{"formula": "SnGe₃", "sg": "P4̄m2", "xc": "OFR2", "volume per atom [Å³ per atom]": 25.4}
{"formula": "MnRa₂Si₂O₇", "sg": "P4̄2₁m", "xc": "r²SCAN+U", "mean atoms-in-molecules (AIM) basin volume for Ra [Å³]": 28.3, "mean atoms-in-molecules (AIM) basin volume for Mn [Å³]": 13.3, "mean atoms-in-molecules (AIM) basin volume for Si [Å³]": 2.9, "mean atoms-in-molecules (AIM) basin volume for O [Å³]": 17.1}
{"formula": "gold(III) chloride", "sg": "P2₁/c", "case": "uniaxially strained by -0.5% along [100]", "xc": "GW (G₀W₀@r²SCAN)", "theoretical smallest valence-to-conduction band gap at the same k-point [eV]": 3.682}
{"formula": "iridium disulfide", "sg": "P4₂/mnm", "xc": "r2SCAN", "ρ [g cm⁻³]": 8.073, "mean nearest-neighbour distance [Å]": 2.328, "lattice constant a [Å]": 5.348, "cell length c [Å]": 3.688, "mean bond length between the S site and its 3 nearest neighbours [Å]": 2.341, "experimental value": "IrS2 (orthorhombic, Pnma): density = 8.43 g/cm³"}
{"formula": "junction between AlAsSb (87.5% Sb) and AlGaSb (18.75% Al) on a (001) AlAs₀.₁₂₅Sb₀.₈₇₅ substrate", "xc": "HSE06+SOC", "electron barrier from AlAs₀.₁₂₅Sb₀.₈₇₅ into Al₀.₁₈₇₅Ga₀.₈₁₂₅Sb [eV]": -0.276, "hole barrier from AlAs₀.₁₂₅Sb₀.₈₇₅ into Al₀.₁₈₇₅Ga₀.₈₁₂₅Sb [eV]": -0.437, "theoretical band gap of AlAs₀.₁₂₅Sb₀.₈₇₅ [eV]": 1.518, "theoretical band gap of Al₀.₁₈₇₅Ga₀.₈₁₂₅Sb [eV]": 0.805}
{"formula": "SnHf₂SiO₈", "sg": "I4̄2m", "xc": "r2SCAN", "total magnetic moment per atom [Bohr magnetons per atom]": 0.00}
{"formula": "triiron silicide", "sg": "I4/mmm", "xc": "r2SCAN", "worst-axis ρ0λ [×10⁻¹⁶ Ω m²]": 21.4, "transport spin polarization [%]": 53}
{"formula": "AgInSnSe3", "sg": "Cmcm", "xc": "r²SCAN+rVV10", "volume per atom [Å³ per atom]": 24.8}
{"formula": "Sr2Pd4As3", "sg": "I-4m2", "case": "(100) surface, 8.5 Å film", "xc": "r2SCAN", "surface energy σ [J/m²]": 1.09}
{"formula": "Sn₆Pt₅Mg₄", "sg": "R3m", "xc": "r2SCAN", "DOS at the Fermi level [per eV per atom]": 0.38}
{"formula": "BaBi2O4", "sg": "C2/m", "case": "K on Ba's site, in the growth that favours it most", "xc": "r²SCAN+rVV10 with HSE06 band edges", "remark": "further charges may be stable", "formation energy at the VBM for charge state +1 [eV]": 2.13, "formation energy at the VBM for charge state 0 [eV]": 1.54, "formation energy at the VBM for charge state -1 [eV]": 2.28}
{"formula": "TiSc₂P₃", "sg": "C2/m", "xc": "r2SCAN", "incompressibility [GPa]": 115}
{"formula": "Si₂CN₄", "sg": "Aea2", "case": "point defect Ru(C), chemical potentials set by the host's decomposition products", "xc": "r²SCAN with HSE06 band edges", "formation energy at the VBM for charge state +2 [eV]": 2.84, "formation energy at the VBM for charge state +1 [eV]": 3.04, "formation energy at the VBM for charge state 0 [eV]": 5.22, "formation energy at the VBM for charge state -1 [eV]": 7.81, "formation energy at the VBM for charge state -2 [eV]": 12.18, "formation energy at the VBM for charge state -3 [eV]": 17.15}
{"formula": "SnN2I2", "sg": "C2/m", "xc": "r²SCAN+rVV10", "electric field gradient (EFG) Vzz at iodine nuclei [×10²¹ V/m²]": 2.55, "asymmetry parameter of the electric field gradient at I": 0.10, "magnitude of the I quadrupole coupling constant [MHz]": 42.4, "highest zero-field quadrupole resonance frequency of the I nuclei [MHz]": 12.7}
{"formula": "GaPd₈Ca₃", "sg": "R3m", "xc": "r2SCAN", "worst-axis ρ0λ [×10⁻¹⁶ Ω m²]": 25.7}
{"formula": "Ni₃O", "sg": "P6₃22", "xc": "PBEsol+DMFT", "max. long-lived d moment (PM state) [μB]": 0.404, "largest instantaneous d-shell magnetic moment [μB]": 1.081, "quasi-particle mass in units of the bare band mass": 2.448}